| crystal | symmetry | functional | remark | magnetic moment [μB per formula unit] |
|---|---|---|---|---|
| Cu4HfS3 | P-43m | HSE06 | - | 0.00 |
| HfTa2O7 | C2/c | r2SCAN | - | 0.00 |
| BaMoWO6 | P-31c | MVS | another spin order may be lower | 2.00 |
| Bi6Al5IrW6O36 | P321 | r2SCAN | - | 0.00 |
| FeZn3 | Pm-3m | r2SCAN | - | 2.25 |
| Na5LuW4O16 | I4_1/a | r2SCAN | - | 0.00 |
| BaCa2LaSi2 | P4/nmm | PBE | - | 0.7 |
| RhO(OH) | Pmn2_1 | PBEsol | - | 0.00 |
| PaON | P4/nmm | r2SCAN | - | 0.00 |
| Ta5Te8 | C2/m | r²SCAN+rVV10 | - | 1.37 |
| K2BeTiO4 | I-4 | r2SCAN | - | 0.00 |
| Fe2IrCu | Cmmm | r2SCAN | - | 0.00 |
| Ta2W3Si4 | P21/c | r2SCAN | - | 0.00 |
| K3LuBr6 | R3 | r²SCAN+rVV10 | - | 0.00 |
| BaLa2MgSe5 | I4/mcm | HSE06 | - | 0.00 |
| K3Hg | Cmcm | r²SCAN+rVV10 | - | 0.00 |
| Mg2Ga2PN5 | P1 | r²SCAN+rVV10 | - | 0.00 |
| GeBr2 | P2_1/m | r²SCAN+rVV10 | - | 0.00 |
| BaY2CoO5 | Pnma | r²SCAN+U | - | 0.00 |
| Lu2CoHfO6 | P2_1/c | r²SCAN+U | - | 0.00 |
| FeB-type HfSi | - | r2SCAN | - | 0.00 |
| Fe2B2O5 | P-1 | HSEsol | in its own antiferromagnetic order | 0.00 |
| Mn4FeNi5 | C2/m | PBEsol | another spin order may be lower | 20.67 |
| CrPSe4 | C2/m | r²SCAN+rVV10 | - | 0.00 |